When tetragonal Ta8Au (I4/mmm, #139) is calculated with r2SCAN, the convex hull distance ΔE_hull is 0.0 meV atom⁻¹, the atomisation energy per atom is 7.51 eV/atom, the density of states at the Fermi level is 0.69 per eV per atom, the bare linear specific-heat coefficient γ_b is 14.58 mJ/(mol K²), the crystal density is 16.97 g/cm^3 and the formation energy with SOC is -0.075 eV/atom.